Compound & Space group & Case & measured & Functional & Remark & Result \\
\hline
Ta2Ru5ZnB2 & P4/mbm & - & - & r²SCAN & - & Zn quadrupolar coupling constant C_Q (absolute value) 1.12 MHz; highest pure quadrupole resonance frequency of zinc 0.336 MHz; main component V_zz of the EFG tensor at B 0.29 ×10²¹ V/m²; EFG asymmetry parameter η at the B site 0.39; B quadrupolar coupling constant C_Q (absolute value) 0.288 MHz; highest pure quadrupole resonance frequency of boron 0.148 MHz \\
Mn1 P1 S3 & C2/m, monoclinic & - & - & r²SCAN+rVV10 shifted to the HSE06 gap & - & static refractive index n(0) 2.44; high-frequency dielectric constant ε_∞ 5.94; n(589 nm) 2.56; Δn (long-wavelength limit) 0.309; birefringence Δn at 589 nm 0.368; Abbe number 14 \\
O12 P3 Sb1 Ti1 Zn1 & R3c, rhombohedral & - & - & r²SCAN shifted to the HSE06 gap & - & static refractive index n(0) 1.94; high-frequency dielectric constant ε_∞ 3.76; n(589 nm) 2.07; Δn (long-wavelength limit) 0.060; birefringence Δn at 589 nm 0.226; optical absorption edge at 1 μm⁻¹ (direct transitions only) 2.41 eV \\
B2 C1 Gd1 Ni2 & I4/mmm, tetragonal & - & - & r²SCAN & - & Ni quadrupolar coupling constant C_Q (absolute value) 10.6 MHz; highest pure quadrupole resonance frequency of nickel 5.30 MHz; main component V_zz of the EFG tensor at B -1.20 ×10²¹ V/m²; EFG asymmetry parameter η at the B site 0.00; B quadrupolar coupling constant C_Q (absolute value) 1.18 MHz; highest pure quadrupole resonance frequency of boron 0.589 MHz \\
rhombohedral LaFeO3 & R-3c & at 7.5 GPa & LaFeO3 (orthorhombic perovskite, Pnma) at ambient pressure: saturation moment per atom 0.0088 μB (single crystal, in a saturating field, weak ferromagnetic moment of canted antiferromagnet, bulk) & LDA & - & net magnetization 0.6 μB per atom \\
CsCrGe2Cl8 & P-3 & - & - & r²SCAN+U+rVV10 & - & net magnetization 0.2 μB per atom \\
strontium magnesium tin germanide Sr2Mg4Sn3Ge & P-4m2, tetragonal & - & - & r²SCAN & - & main component V_zz of the EFG tensor at Sr 1.65 ×10²¹ V/m²; EFG asymmetry parameter η at the Sr site 0.22; Sr quadrupolar coupling constant C_Q (absolute value) 12.2 MHz; highest pure quadrupole resonance frequency of strontium 2.02 MHz; main component V_zz of the EFG tensor at Ge -14.9 ×10²¹ V/m²; EFG asymmetry parameter η at the Ge site 0.00 \\
NaPu3Br8 & R-3m & - & - & HSE06 & - & calculated band-gap energy 0.0 eV \\
calcium magnesium indium nitride Ca2Mg2In2N & I4_1/amd, tetragonal & - & - & r²SCAN & metallic, and in good metals electrons carry most of the heat & B/G ratio 1.35; speed of longitudinal sound waves 5.20 km/s; shear sound velocity 3.17 km/s; mean acoustic wave velocity 3.50 km/s; T_D 375 K; κ_min 0.83 W/mK \\
molybdenum aluminum oxide MoAlO4 & Cmmm, orthorhombic & - & - & MS0 & - & density of electronic states g(E) within roughly 0.2 eV on either side of the Fermi level 0.153 states/eV per atom \\
Fe4RhPd4 intermetallic & I4/mmm, tetragonal & neutral vacant Pd site, 27-atom simulation cell & - & PBEsol & - & density of electronic states g(E) within roughly 0.4 eV on either side of the Fermi level 1.043 states/eV per atom; spin polarization around the Fermi energy -43.61 %; total magnetization of the cell 40.78 μB; highest spin moment of any atom 3.040 μB \\
BiTi11N11 & P4/nmm & - & - & r²SCAN & - & incompressibility 141 GPa \\
Br1 Ca1 Cl2 Rb1 & P4/mmm, tetragonal & - & - & r²SCAN + spin-orbit coupling & - & valence-band spin splitting 0.00 meV; valence-band spin-splitting strength α_v 0.00 eV Å; CB spin splitting 0.00 meV; k-linear conduction-band spin-splitting coefficient 0.00 eV Å \\
Na2Al2SiS6 & Cc & - & - & HSE06 & - & calculated smallest direct gap 4.34 eV; calculated band gap including spin-orbit coupling 4.32 eV \\
LaRh3Zn2 & P6/mmm & - & - & r²SCAN & - & ρλ product along the least favorable axis 20.0 ×10⁻¹⁶ Ω m² \\
AuAsTe4 & C2/m & neutral Au interstitial, 36-atom cell, from the pure elements & - & vdW-DF3-opt2 & doubtful: it includes the strain energy of another functional's geometry & defect formation enthalpy ΔH_f 1.5 eV \\
HfSiAlOxNy glass (Hf:Si:Al = 56:27:17, O:N = 94:6) & - & - & - & r²SCAN+rVV10 & a learned potential made the glass & Cahill-Pohl minimum thermal conductivity at room temperature 0.99 W/mK; Cahill-Pohl lower limit to the thermal conductivity at high T 1.1 W/mK; longitudinal wave velocity 5.21 km/s; shear wave velocity 2.76 km/s \\
Sr4CaO5 & I4/m & interstitial O, in the growth that favours it most & - & r²SCAN with HSE06 band edges & - & defect formation energy at the valence band maximum (q = +2) 1.73 eV; defect formation energy at the valence band maximum (q = +1) 1.43 eV; defect formation energy at the valence band maximum (q = 0) 1.33 eV; defect formation energy at the valence band maximum (q = -1) 5.04 eV; defect formation energy at the valence band maximum (q = -2) 7.63 eV \\
erbium copper sulfide ErCuS2 & Pnma, orthorhombic & Zr substituting for Er & - & r²SCAN with HSE06 band edges & further charges may be stable; 4f levels left out & E(+/0) - E_VBM 1.81 eV; E_CBM - E(+/0) 0.85 eV \\
YCu2 intermetallic & Imma, orthorhombic & - & - & r²SCAN & - & R(450 nm) 46 %; R(550 nm) 61 %; R(633 nm) 74 %; R(650 nm) 74 % \\
Ca4PtGa3 intermetallic & Pmm2, orthorhombic & - & - & PBEsol + spin-orbit coupling & - & intrinsic resistivity at 300 K 48 uOhm cm \\
TaNb3Ni2 & Amm2 & -2.4% biaxial strain in the (100) plane & - & PET-MAD-S 1.6 (machine-learned potential) & - & volume 15 Å³/atom \\
Bi4 Se3 Te3 & Cm, monoclinic & - & - & r²SCAN + spin-orbit coupling & The undoped crystal's own electrons and holes change the coefficient by 10 μV/K or more up to 10¹⁸ per cm³ at 300 K, up to 10¹⁹ at 600 K and up to 10²⁰ at 900 K, and the second set's often at heavier doping and lower temperature too. Those values, of which some even have their sign reversed, hang on the gap, and on giving electrons and holes the same relaxation time. r2SCAN usually makes a gap too narrow. HSE06 gives these bands a gap of 0.21 eV & intrinsic conductivity normalised by the scattering time τ along the axis of highest σ at room temperature 0.094 ×10¹⁸ per Ω m s; intrinsic conductivity normalised by the scattering time τ along the axis of highest σ at 600 K 1.5 ×10¹⁸ per Ω m s; intrinsic conductivity normalised by the scattering time τ along the axis of highest σ at 900 K 4.7 ×10¹⁸ per Ω m s; second-largest eigenvalue of the σ/τ tensor at zero doping and 300 K 0.084 ×10¹⁸ per Ω m s; second-largest eigenvalue of the σ/τ tensor at zero doping and 600 K 1.4 ×10¹⁸ per Ω m s; second-largest eigenvalue of the σ/τ tensor at zero doping and 900 K 4.3 ×10¹⁸ per Ω m s \\
wurtzite-stannite Cu2ZnSnS4 & - & - & - & r²SCAN & - & vibrational free energy at 50 K 36 meV per atom; vibrational free energy at 100 K 32 meV per atom; vibrational free energy at 200 K 14 meV per atom; vibrational free energy at 298 K -14 meV per atom; vibrational free energy at 600 K -141 meV per atom; vibrational free energy at 1000 K -369 meV per atom \\
tetragonal Cu2ZnGeSe4(001) deposited on c-BN(100) & - & - & - & r²SCAN+rVV10 & - & work of separation 0.654 J m-2; shortest nearest-neighbor distance across the interface 1.99 angstrom; interface dipole (ID) -0.0912 eV \\
2H-MoTe2 & P63/mmc & - & - & phonons at Γ and the response to a field (r²SCAN+D4) & - & static relative permittivity supplied to AMSET 16.4; effective POP energy 32 meV \\
chalcopyrite AgAlSe2 & - & Sr substituting for Ag, in the growth environment that most promotes this defect & - & r²SCAN with HSE06 band edges & further charges may be stable & defect formation energy E^f for a mid-gap Fermi level 1.40 eV \\
Ba2AgAu intermetallic & P2_1/m, monoclinic & - & - & r²SCAN & - & electronic density of states at the Fermi level N(E_F) 0.63 per eV per atom \\
BaPt2In2 intermetallic & I4/mmm, tetragonal & - & - & r²SCAN & - & R(450 nm) 41 %; R(550 nm) 61 %; R(633 nm) 68 %; R(650 nm) 69 % \\
RbCeGeS4 & P21/m & - & - & r²SCAN+rVV10 & - & energy above hull (E_hull) 0.0 meV per atom; cohesive energy of the solid 4.56 eV atom⁻¹; crystallographic density D_x 3.79 g/cm3 \\
CaAuInGa intermetallic & C2/m, monoclinic & - & - & r²SCAN & - & average Bader volume of Ca 14.1 Å3; average Bader volume of Au 27.4 Å3; average Bader volume of In 25.6 Å3; average Bader volume of Ga 19.3 Å3 \\
cubic GaP(110) deposited on cubic GaAs(100), lattice match 2 & - & - & - & r²SCAN+rVV10 & - & shortest nearest-neighbor distance across the interface 2.30 angstrom \\